HfTiRu (space group No. 74) was studied in r²SCAN, where its energy above the hull (EAH) equals 69 meV atom⁻¹, its atomization energy per atom equals 6.29 eV/atom, its density of states at the Fermi energy equals 0.86 per eV per atom, its band-structure Sommerfeld coefficient γ_band equals 6.06 mJ/(mol K²), its D_calc equals 10.6 g/cm³ and its formation energy E_f calculated with spin–orbit coupling (SOC) equals -0.516 eV/atom.
TbNi4As2 (space group No. 136) was studied in r²SCAN, where its energy above the hull (EAH) equals 9 meV atom⁻¹, its density of states at the Fermi energy equals 0.73 per eV per atom, its band-structure Sommerfeld coefficient γ_band equals 12.11 mJ/(mol K²) and its D_calc equals 9.28 g/cm³.
Sr3Ta4O12 (space group Im-3) was studied in r2SCAN, harmonic, where its upper edge divided by lower edge of the lowest-frequency gap in the r2SCAN phonon spectrum (set to 1 without a gap) equals 1.16, its E_ZPE (r2SCAN) equals 60.0 meV atom⁻¹ and its r2SCAN vibrational entropy at 298 K equals 428 J/(mol K).
Ca4SiTe2 (space group No. 122) was studied in r2SCAN, harmonic, at constant volume, where its harmonic heat capacity C_V at 298 K (r2SCAN) equals 166.6 J/(mol K).
Within r²SCAN, Ti2RuGe2 (space group No. 127) is found to have an energy above the hull (EAH) of 83 meV atom⁻¹, an atomization energy per atom of 5.31 eV/atom, a density of states at the Fermi energy of 0.45 per eV per atom, a band-structure Sommerfeld coefficient γ_band of 5.30 mJ/(mol K²) and a D_calc of 7.38 g/cm³.
NiWP2 (space group No. 194) was studied in PBEsol+DMFT, where its electronic specific heat coefficient equals 2.456 mJ/(mol K²).
BaSr3Pt5 (space group Cmcm) was studied in PET-MAD, harmonic, at constant volume, on a structure that the potential relaxed and DFT didn't, where its harmonic heat capacity at 298 K by a learned potential equals 219.6 J/(mol K).
Sr2MgPt3Sn4 (space group No. 115) was studied in r²SCAN, where its energy above the hull (EAH) equals 56 meV atom⁻¹, its atomization energy per atom equals 4.31 eV/atom, its density of states at the Fermi energy equals 0.44 per eV per atom, its band-structure Sommerfeld coefficient γ_band equals 10.4 mJ/(mol K²), its D_calc equals 8.79 g/cm³ and its formation energy E_f calculated with spin–orbit coupling (SOC) equals -0.753 eV/atom.
FeSi2 (space group No. 123) was studied in r²SCAN, where its C_V at 50 K equals 4.2 J/(mol K), its C_V at 100 K equals 22.8 J/(mol K), its C_V at 200 K equals 50.7 J/(mol K), its C_V at 298 K equals 62.1 J/(mol K), its C_V at 600 K equals 71.4 J/(mol K) and its C_V at 1000 K equals 73.5 J/(mol K). Experimentally, FeSi2 (β-lebeauite, Cmce) has a heat capacity of 15.79 cal/(mol K) (298 K).
Within r²SCAN, Pd2GeSb (space group No. 26) is found to have an energy above the hull (EAH) of 73 meV atom⁻¹, an atomization energy per atom of 4.01 eV/atom, a density of states at the Fermi energy of 0.41 per eV per atom, a band-structure Sommerfeld coefficient γ_band of 3.84 mJ/(mol K²), a D_calc of 9.13 g/cm³ and a formation energy E_f calculated with spin–orbit coupling (SOC) of -0.351 eV/atom.
Within r2SCAN, quasi-harmonic to first order, at constant pressure, with the electrons' part, if any, Sr2RhC2 (space group No. 164) is found to have a C_p(300 K) from r2SCAN of 106.5 J/(mol K).
CaRhPd2Ga4 (space group No. 166) was studied in r²SCAN, where its energy above the hull (EAH) equals 89 meV atom⁻¹, its atomization energy per atom equals 4.02 eV/atom, its density of states at the Fermi energy equals 0.44 per eV per atom, its band-structure Sommerfeld coefficient γ_band equals 8.32 mJ/(mol K²) and its D_calc equals 7.53 g/cm³.
Within PET-OMAD-S (machine-learned potential), CoB (space group No. 63) is found to have a min. optical phonon freq. at Γ (imag. as negative) of 223.1 cm⁻¹, a linear CTE α_avg (300 K) of 7.591 ppm/°C, a mode-averaged Grüneisen parameter at T = 300 K of 1.778, a molar heat capacity at constant pressure and 300 K of 36.12 J/(mol K) and a S_298.15 of 30.76 J/(mol K). Experimentally, CoB (B27, Pnma) has a heat capacity of 34.6 J/(mol K) (298 K). Experimentally, CoB (Pnma) has a standard entropy of 30.6 J/(mol K) (298 K).
Ni2GaGe (space group No. 194) was studied in PBEsol+DMFT, where its electronic specific heat coefficient equals 3.292 mJ/(mol K²).
HfSnO4 (space group No. 65) was studied in r²SCAN, where its min. optical phonon freq. at Γ (imag. as negative) equals 122.9 cm⁻¹, its linear CTE α_avg (300 K) equals 2.786 ppm/°C, its mode-averaged Grüneisen parameter at T = 300 K equals 0.717, its molar heat capacity at constant pressure and 300 K equals 112.86 J/(mol K) and its S_298.15 equals 112.20 J/(mol K).
Within PBEsol+DMFT, Hg4RhNi (space group No. 139) is found to have an electronic specific heat coefficient of 6.612 mJ/(mol K²).
Nb2MoSi2 (space group No. 127) was studied in PBEsol+DMFT, where its electronic specific heat coefficient equals 8.380 mJ/(mol K²).
Within r²SCAN, Co5Ga3 (space group No. 65) is found to have a vib. entropy (50 K) of 11.2 J/(mol K), a vib. entropy (100 K) of 59.2 J/(mol K), a vib. entropy (200 K) of 157.6 J/(mol K), a vib. entropy (298 K) of 228.0 J/(mol K), a vib. entropy (600 K) of 362.4 J/(mol K) and a vib. entropy (1000 K) of 462.4 J/(mol K).
La2CoGaSn (space group No. 123) was studied in r²SCAN, where its energy above the hull (EAH) equals 162 meV atom⁻¹, its atomization energy per atom equals 4.27 eV/atom, its density of states at the Fermi energy equals 0.48 per eV per atom, its band-structure Sommerfeld coefficient γ_band equals 5.60 mJ/(mol K²), its D_calc equals 6.83 g/cm³ and its formation energy E_f calculated with spin–orbit coupling (SOC) equals -0.530 eV/atom.
Within r2SCAN+rVV10, RaYbAgSe3 (space group No. 63) is found to have an atomization energy per atom of 4.18 eV/atom, a density of states at the Fermi energy of 0.46 per eV per atom, a band-structure Sommerfeld coefficient γ_band of 6.48 mJ/(mol K²), a D_calc of 7.54 g/cm³ and a formation energy E_f calculated with spin–orbit coupling (SOC) of -1.658 eV/atom.
Within PBEsol+DMFT, the (10-10) surface of La2Fe3 (space group P-3m1) (7.0 Å film) is found to have an electronic specific heat coefficient of 80.85 mJ/(mol K²).
Within r2SCAN+rVV10, CsCuPaS4 (space group P21/m) is found to have an energy above the hull (EAH) of 24 meV atom⁻¹, an atomization energy per atom of 4.82 eV/atom, a density of states at the Fermi energy of 0.12 per eV per atom, a band-structure Sommerfeld coefficient γ_band of 1.89 mJ/(mol K²), a D_calc of 5.45 g/cm³ and a formation energy E_f calculated with spin–orbit coupling (SOC) of -1.385 eV/atom.
Within r²SCAN, La2Ir4BiSb3 (space group P-4m2) is found to have an energy above the hull (EAH) of 74 meV atom⁻¹, an atomization energy per atom of 5.27 eV/atom, a density of states at the Fermi energy of 0.55 per eV per atom, a band-structure Sommerfeld coefficient γ_band of 13.0 mJ/(mol K²), a D_calc of 12.03 g/cm³ and a formation energy E_f calculated with spin–orbit coupling (SOC) of -0.607 eV/atom.
Within r2SCAN, harmonic, Cs2Ca5ClF11 (space group No. 65) is found to have an upper edge divided by lower edge of the lowest-frequency gap in the r2SCAN phonon spectrum (set to 1 without a gap) of 1, an E_ZPE (r2SCAN) of 41.0 meV atom⁻¹ and a r2SCAN vibrational entropy at 298 K of 534 J/(mol K).
ZrTaNi (space group No. 69) was studied in r²SCAN, where its energy above the hull (EAH) equals 51 meV atom⁻¹, its atomization energy per atom equals 6.36 eV/atom, its density of states at the Fermi energy equals 0.77 per eV per atom, its band-structure Sommerfeld coefficient γ_band equals 5.43 mJ/(mol K²), its D_calc equals 11 g/cm³ and its formation energy E_f calculated with spin–orbit coupling (SOC) equals -0.261 eV/atom.
Within r²SCAN, Ca3PdAg2 (space group No. 123) is found to have an energy above the hull (EAH) of 27 meV atom⁻¹, an atomization energy per atom of 3.10 eV/atom, a density of states at the Fermi energy of 0.57 per eV per atom, a band-structure Sommerfeld coefficient γ_band of 8.04 mJ/(mol K²) and a D_calc of 5.14 g/cm³.
MgZr2Mo (space group No. 123) was studied in PBEsol+DMFT, where its electronic specific heat coefficient equals 8.828 mJ/(mol K²).
Within r²SCAN, ordered Mg2IrGe0.5Si0.5 (space group No. 187) is found to have an energy above the hull (EAH) of 5 meV atom⁻¹, an atomization energy per atom of 4.28 eV/atom, a density of states at the Fermi energy of 0.22 per eV per atom, a band-structure Sommerfeld coefficient γ_band of 2.04 mJ/(mol K²), a D_calc of 7.14 g/cm³ and a formation energy E_f calculated with spin–orbit coupling (SOC) of -0.568 eV/atom.
Within PBEsol+DMFT, Ru2IrCo2 (space group No. 8) is found to have an electronic specific heat coefficient of 28.455 mJ/(mol K²).
Within r2SCAN+U, Ra2YbMoO6 (space group No. 166) is found to have an energy above the hull (EAH) of 0.0 meV atom⁻¹, a density of states at the Fermi energy of 0.32 per eV per atom, a band-structure Sommerfeld coefficient γ_band of 7.6 mJ/(mol K²), a D_calc of 8.99 g/cm³ and a formation energy E_f calculated with spin–orbit coupling (SOC) of -2.943 eV/atom.
Within r2SCAN+rVV10, KZnSb (space group No. 194) is found to have a C_V at 50 K of 35.4 J/(mol K), a C_V at 100 K of 58.5 J/(mol K), a C_V at 200 K of 69.9 J/(mol K), a C_V at 298 K of 72.6 J/(mol K), a C_V at 600 K of 74.1 J/(mol K) and a C_V at 1000 K of 74.7 J/(mol K).
Within PBEsol+DMFT, MgRuGa (space group No. 47) (+0.8% biaxial strain parallel to (100)) is found to have an electronic specific heat coefficient of 5.787 mJ/(mol K²).